Computed values

cubic LiMg2Si [F-43m] by DFT-r2SCAN → unit cell volume (Z = 4) 285.6 Å³, volume per atom 17.85 Å³